According to r2SCAN+rVV10, stannous sulfide (P212121, No. 19) has a square root of the per-axis mean-square displacement (MSD) of Sn at 298 K of 0.134 Å and a square root of the per-axis mean-square displacement (MSD) of S at 298 K of 0.128 Å.

According to r2SCAN meta-GGA, Ba2PdH4 (Pnma, No. 62) has a square root of the per-axis mean-square displacement (MSD) of Ba at 298 K of 0.108 Å, a square root of the per-axis mean-square displacement (MSD) of Pd at 298 K of 0.112 Å and a square root of the per-axis mean-square displacement (MSD) of H at 298 K of 0.195 Å.

According to r2SCAN+U, inverse weberite ZnFeF5·2H2O has a square root of the per-axis mean-square displacement (MSD) of Zn at 298 K of 0.097 Å, a square root of the per-axis mean-square displacement (MSD) of Fe at 298 K of 0.082 Å, a square root of the per-axis mean-square displacement (MSD) of O at 298 K of 0.159 Å, a square root of the per-axis mean-square displacement (MSD) of H at 298 K of 0.191 Å and a square root of the per-axis mean-square displacement (MSD) of F at 298 K of 0.122 Å.

At the r2SCAN meta-GGA level, KNd2CuS4 (Cmcm, No. 63) shows a square root of the per-axis mean-square displacement (MSD) of K at 298 K of 0.145 Å, a square root of the per-axis mean-square displacement (MSD) of Nd at 298 K of 0.086 Å, a square root of the per-axis mean-square displacement (MSD) of Cu at 298 K of 0.119 Å and a square root of the per-axis mean-square displacement (MSD) of S at 298 K of 0.097 Å.